Mo8W3 in C2/m, no. 12
functional: r²SCAN
unit cell volume (22 atoms): 345.6 Å³
volume per atom: 15.71 Å³

TiBiO3 in R-3c, no. 167
functional: GGA-PBE
unit cell volume (hexagonal axes): 375.0 Å³
number of formula units Z: 6

HfZrN2 in P-6m2
functional: PET-OMat-S (machine-learned potential)
unit cell volume: 47.76 Å³
number of formula units Z: 1

silicon dioxide (SiO2) in P6_222, no. 180
functional: GGA-PBE
unit cell volume: 125.9 Å³
number of formula units Z: 3
volume per atom: 13.99 Å³

PtPd2Co2Fe in Amm2, no. 38
functional: r²SCAN
unit cell volume: 160.8 Å³
number of atoms in the cell: 12

NiCu7 in Fm-3m
functional: GFN1-xTB (tight binding)
unit cell volume: 436.7 Å³
number of formula units Z: 4

Ti2Ni2GeSi in R3m
functional: WC
unit cell volume (hexagonal axes, 18 atoms): 259.8 Å³

YSc2N3 in Immm, no. 71
functional: r²SCAN
unit cell volume: 150.8 Å³
number of atoms in the cell: 12

Zn3PdTi2 in Cmmm, no. 65
functional: r²SCAN
unit cell volume (24 atoms): 357.6 Å³

NbRhO4 in Pca2_1, no. 29
functional: r²SCAN
unit cell volume (Z = 8): 531.4 Å³
volume per atom: 11.07 Å³

epsilon-iron carbide
functional: PET-OMat-S (machine-learned potential)
unit cell volume: 80.76 Å³
number of atoms in the cell: 8

diaspore (AlO(OH)) in Pnma
functional: r2SCAN+rVV10
unit cell volume (Z = 4): 116.8 Å³
volume per atom: 7.300 Å³

Zn3Ni2Si in Fd-3m, no. 227
functional: r²SCAN
unit cell volume (96 atoms): 1188 Å³
volume per atom: 12.38 Å³

Al3BeLiSi33C36 in Cm, no. 8
functional: r²SCAN
unit cell volume: 1523 Å³
number of formula units Z: 2

PtFeZr4 in I422, no. 97
functional: r²SCAN
unit cell volume: 238.2 Å³
number of atoms in the cell: 12
volume per atom: 19.85 Å³

ZnCuLaGe2 in I-4m2, no. 119
functional: HSE12
unit cell volume: 189.7 Å³
number of formula units Z: 2

cubic perovskite BiAlO3 in Pm-3m, no. 221
functional: GGA-PBEsol
unit cell volume (Z = 1): 52.88 Å³
volume per atom: 10.58 Å³

L21 GaCo2Fe
functional: r²SCAN
unit cell volume (16 atoms): 182.4 Å³
volume per atom: 11.40 Å³

Cu2AuSbSe4 in I-42m
functional: GGA-PBEsol
unit cell volume: 375.1 Å³
number of atoms in the cell: 16

Sb2SiO5 in Cmc2_1, no. 36
functional: HSE06
unit cell volume (32 atoms): 650.9 Å³
volume per atom: 20.34 Å³

Sr2TiSnO6 in Fm-3m
functional: MACE-MPA-0 (machine-learned potential)
unit cell volume (40 atoms): 519.9 Å³

BaSiP2 in C2/c, no. 15
functional: r²SCAN
unit cell volume (64 atoms): 1590 Å³

GaAl3V4Zr4 in Amm2, no. 38
functional: HSE12+SOC
unit cell volume (24 atoms): 415.9 Å³
volume per atom: 17.33 Å³

BiSnAu2Ba in P2_1/m, no. 11
functional: r2SCAN+rVV10
unit cell volume: 271.4 Å³
number of atoms in the cell: 10

CaK2C2O6 in R-3m, no. 166
functional: LDA
unit cell volume (hexagonal axes): 426.1 Å³
number of formula units Z: 3
volume per atom: 12.91 Å³

Al3In4AgBa2 in P-4m2, no. 115
functional: GGA-PBEsol
unit cell volume (10 atoms): 257.3 Å³

alpha-N in Pa-3
functional: vdW-DF
unit cell volume: 163.5 Å³
number of atoms in the cell: 8

C15 Ir2Y in Fd-3m, no. 227
functional: GGA-PBE
unit cell volume: 435.6 Å³
number of formula units Z: 8

diindium triselenide (In2Se3) in R3m, no. 160
functional: r2SCAN+rVV10
unit cell volume (hexagonal axes, Z = 3): 409.3 Å³

Bi2AlIn in Pmmn, no. 59
functional: MACE-MPA-0 (machine-learned potential)
unit cell volume: 228.5 Å³
number of formula units Z: 2

Ti5NbHf2Si8 in Pmm2, no. 25
functional: MACE-MPA-0 (machine-learned potential)
unit cell volume: 249.6 Å³
number of formula units Z: 1

Cr3CaCs4Cl12 in Im-3, no. 204
functional: r²SCAN
unit cell volume: 1105 Å³
number of atoms in the cell: 40